Simulation summary

At the r2SCAN+rVV10 level, SmP3O9 (C2221) (remark: 4f moments left out) shows a total magnetic moment per formula unit of 0.00 Bohr magnetons.

At the DFT-r2SCAN level, monoclinic NaGa<sub>2</sub>H<sub>7</sub> (P2<sub>1</sub>/c) shows a magnetic moment of 0.00 μB/formula unit.

According to HISS, orthorhombic V<sub>2</sub>TiReS<sub>8</sub> (Pmm2) (remark: another spin order may be lower) has a total spin moment of 1.20 μB per formula unit.

According to PBEsol+U, orthorhombic Nd<sub>2</sub>Cu<sub>2</sub>Cd (Cmmm) (remark: other calculations of this phase find no net moment) has a total spin moment of 6.84 μB/formula unit.

At the r2SCAN+rVV10 level, monoclinic Ac<sub>3</sub>SbSe<sub>3</sub> (C2) shows a total magnetic moment per formula unit of 0.00 Bohr magnetons.

At the DFT-PBEsol level, hexagonal GdZnSi (P-6m2) shows a total magnetic moment per formula unit of 7.24 Bohr magnetons.

At the DFT-r2SCAN level, Na4PbNiO3 (P4/mmm) shows a magnetic moment of 0.00 μB/formula unit.

At the r2SCAN+rVV10 level, hexagonal CsCdSb (P6<sub>3</sub>/mmc) shows a total magnetic moment of 0.00 μB per formula unit.

According to DFT-r2SCAN, monoclinic Mg<sub>2</sub>RhSi<sub>2</sub> (C2/m) has a net moment of 0.00 μB/formula unit.

According to DFT-r2SCAN, rhombohedral Hf<sub>2</sub>Zr<sub>2</sub>C<sub>2</sub>O<sub>2</sub>N (R-3m) has a magnetic moment of 0.00 μB/formula unit.

At the DFT-r2SCAN level, Nb2O3F3 (R-3m) shows a total magnetic moment of 0.00 μB/formula unit.

According to DFT-r2SCAN, hexagonal PtTl (P6/mmm) has a magnetic moment of 0.00 μB per formula unit.

At the DFT-r2SCAN level, rhombohedral U<sub>3</sub>Pt<sub>4</sub> (R-3) shows a total magnetic moment per formula unit of 7.82 μB.

At the r2SCAN+rVV10 level, orthorhombic Al<sub>2</sub>VS<sub>4</sub> (Pnma) shows a magnetic moment per formula unit of 0.00 μB.

According to DFT-r2SCAN, tetragonal La<sub>2</sub>TiPd<sub>3</sub>Sn<sub>4</sub> (P-4m2) has a net magnetic moment of 0.00 μB per formula unit.

According to r2SCAN+rVV10, monoclinic CsSi<sub>3</sub>P<sub>3</sub> (P2/m) has a total spin moment per formula unit of 0.00 μB.

According to DFT-r2SCAN, orthorhombic MgRhF<sub>7</sub> (Imma) has a magnetic moment of 0.00 μB per formula unit.

At the DFT-r2SCAN level, monoclinic Mo<sub>2</sub>N<sub>3</sub> (C2/m) shows a total magnetic moment of 0.00 μB per formula unit.

According to DFT-r2SCAN, orthorhombic SrIn<sub>2</sub>O<sub>4</sub> (strontium indate) (Pnma) has a net moment per formula unit of 0.00 μB.

According to DFT-r2SCAN, trigonal Sc<sub>2</sub>WO<sub>6</sub> (P321) has a magnetic moment per formula unit of 0.00 μB.

At the DFT-r2SCAN level, ferberite (iron(II) tungstate) (P2/c) shows a magnetic moment per formula unit of 0.00 μB.

At the DFT-r2SCAN level, Zr3WReOsSi3 (Pm) shows a magnetic moment per formula unit of 0.00 μB.

At the DFT-r2SCAN level, Mg2InRuO6 (R3) shows a total magnetic moment of 0.00 μB per formula unit.

At the DFT-r2SCAN level, LiSbS2 (R-3m) shows a magnetic moment of 0.00 μB per formula unit.